Computed values

rhombohedral Gd6MoO12 in R-3 by r2SCAN => mean Gd spin magnetic moment including the spin polarization it induces 7 Bohr magnetons
NdSb(100) on a BaSnO3(100) substrate by r2SCAN+rVV10 => minimum atom–atom distance between film and substrate 2.37 Å, interface dipole potential step ΔV -0.115 eV
monoclinic AlAs3GaIn4N3 in Cm, under 15 GPa by rMS-RPBEl => calculated E_g 0.00 eV
olivine-type GdGeNaO4, T = 600 K by r2SCAN => lattice contribution to the thermal conductivity along a within one grain of size 100 nm 1.5 W/mK, phonon thermal conductivity in the b direction inside one 100 nm grain 2.1 W/mK, lattice contribution to the thermal conductivity along c within one grain of size 100 nm 1.6 W/mK
Sr2Cu4AgSb3 in P-4m2 by r2SCAN => orbital-resolved DOS at E_F for Sr 4d (eV⁻¹ per Sr atom) 0.23, orbital-resolved DOS at E_F for Cu 3d (eV⁻¹ per Cu atom) 0.11, orbital-resolved DOS at E_F for Ag 4d (eV⁻¹ per Ag atom) 0.038, orbital-resolved DOS at E_F for Sb 5s (eV⁻¹ per Sb atom) 0.016, orbital-resolved DOS at E_F for Sb 5p (eV⁻¹ per Sb atom) 0.39
tetragonal As2NbNi7 in I4/mmm by r2SCAN => number of electrons in occupied 4d states per Nb atom 4.4, occupied Nb 4d band center relative to the Fermi level -3.70 eV, number of electrons in occupied 3d states per Ni atom 8.8, occupied Ni 3d band center relative to the Fermi level -2.53 eV, number of electrons in occupied 4s states per As atom 1.6, occupied As 4s band center relative to the Fermi level -12.81 eV
TaNbS4 in Pm by r2SCAN+rVV10 => enthalpy of formation -1.22 eV atom⁻¹
cubic tin diselenide in Fd-3m by r2SCAN and r2SCAN+rVV10 => static dielectric constant 15.2 [measured: SnSe2 (P-3m1): static permittivity = 23.2 (in the basal plane, infrared reflectivity)]
trigonal BiGeTe3 in P-31m, hole self-trapping by r2SCAN+rVV10 (remark: no self-trapped carrier was found) => trapping energy 0.00 eV
triclinic C14H14ClN3O in P-1 by r2SCAN+rVV10 => principal component of the electric field gradient at the oxygen site 14.5 ×10²¹ V/m², (V_xx − V_yy)/V_zz at the O site 0.68, O NQCC (absolute value) 8.98 MHz, highest nuclear quadrupole resonance frequency of oxygen 2.50 MHz, principal component of the electric field gradient at the chlorine site -4.09 ×10²¹ V/m², (V_xx − V_yy)/V_zz at the Cl site 0.68
body-centered tetragonal zinc oxide, uniaxially strained by +2.4% along [001], zero transverse strain by GW (G0W0 from PBEsol) => calculated E_g^dir 2.162 eV [measured: unstrained ZnO (P63mc): band gap = 3.3 eV (298 K)]
rhombohedral GaNp3O12Rb2 in R-3m by r2SCAN => first-neighbor distance r(Np–O) 1.91 Å, first-neighbor distance r(Ga–O) 1.96 Å, first-neighbor distance r(Rb–O) 3.27 Å
Ba2SrPd2 in P4/mbm by r2SCAN => density of electronic states at ε_F 0.29 per eV per atom
ZrRuFeGe in F-43m by r2SCAN => V/N 14.4 Å^3/atom
trigonal Br8CuGa2Rb in P-3 by r2SCAN+rVV10 => calculated E_g 1.79 eV
(0001) rhombohedral B6BaLi3NaO12 surface in R-3, top layer Ba, then 3 O, from the bulk band edges by r2SCAN => E_vac − E_VBM 4.97 eV
InVSe2 in Cm by r2SCAN+rVV10 shifted to the HSE06 gap => calculated absorption onset relative to the band gap 0.22 eV, photon energy at which the direct absorption coefficient reaches 10 μm⁻¹ 0.93 eV, direct optical absorption coefficient α at λ = 589 nm 33 per μm, maximum theoretical PV efficiency for a 0.5-micrometer-thick absorber (direct absorption only) 9.4 %
NiSbAs in Pmn21 by r2SCAN => 11 component of the elastic stiffness tensor in Voigt notation 157 GPa, 12 component of the elastic stiffness tensor in Voigt notation 51.7 GPa, 13 component of the elastic stiffness tensor in Voigt notation 107 GPa, 22 component of the elastic stiffness tensor in Voigt notation 226 GPa, 23 component of the elastic stiffness tensor in Voigt notation 64.8 GPa, 33 component of the elastic stiffness tensor in Voigt notation 146 GPa
ZrRhIrSn in F-43m by r2SCAN => V/N 17.2 Å^3/atom
K2LiInAs2 in Cmce, V on Li's site, in the growth that favours it most by r2SCAN+rVV10 with HSE06 band edges => defect formation energy at mid-gap 0.97 eV
Mo2BC in Cmcm, (010) surface by r2SCAN => surface formation energy 2.01 J m-2
R-3m CsICl2(0001) on P63/mmc MoSe2(0001) by r2SCAN+rVV10 with HSE06 band edges => valence band offset (CsICl2 relative to MoSe2) -0.931 eV, conduction band offset (CsICl2 relative to MoSe2) 0.873 eV
monoclinic Cl4FeS4V3 in Cc by HSE06 => calculated E_g 1.68 eV
L10 CoPt, double counting: fixed, bands: r2scan, kelvin: 600 by r2SCAN+DMFT at 600 K with a fixed double counting => relative change in ρ at one-tenth of the assumed scattering rate 28 %, electronic contribution to the thermal conductivity of the paramagnetic phase at 600 K (DMFT) 42.1 W/mK
Au2InAlTe4 in I222, temperature: 300 by derived from AMSET without the carriers' screening of phonons (r2SCAN's bands fitted to HSE06's, with spin-orbit coupling), and from the phonons' Boltzmann equation (r2SCAN+rVV10) => figure of merit zT at 600 K and optimal hole doping, with κ_l scaled from its 300 K value 0.84
tetragonal strontium titanate in P4mm, conduction electrons by r2SCAN + SOC => maximum S²σ/τ at 300 K 21 ×10¹⁰ W/(m K² s), maximum S²σ/τ at 600 K 60 ×10¹⁰ W/(m K² s), maximum S²σ/τ at 900 K 96 ×10¹⁰ W/(m K² s)
Co3Al2Ge2 in Immm, +1% biaxial strain in the (100) plane, other dimensions held by r2SCAN => electronic DOS in a window of about ±0.2 eV centered on the Fermi energy 0.415 states/eV per atom, E_strained − E_unstrained 2.835 meV atom⁻¹, average of the two in-plane principal stresses (tension taken as positive) 3.560 GPa
Rb2MgPu3O12 in P-1 by r2SCAN+U => enthalpy of formation -2.44 eV atom⁻¹
bixbyite indium oxide, interstitial N (N_i) diffusion, q=+3 by RPA+ on r2SCAN's orbitals (remark: this method missed its lab check) => three-dimensional diffusion barrier 0.93 eV
AgCuAl2S4 in I-42m, S vacancy by r2SCAN with HSE06 band edges => number of unpaired electrons in the +2 charge state 0.00, number of unpaired electrons in the 0 charge state 0.00, number of unpaired electrons in the -1 charge state 1, number of unpaired electrons in the -2 charge state 0.00
cubic dicalcium silicide by r2SCAN => volumetric mass density 1.96 g/cc, formation energy ΔE_cp relative to the most competing phases -43 meV atom⁻¹, E_coh per atom 3.49 eV atom⁻¹ [measured: Ca2Si (PbCl2 type, Pnma): density = 2.17 g/cm³]
hexagonal AlCMn2 in P63/mmc by r2SCAN => V/N 11.3 Å^3/atom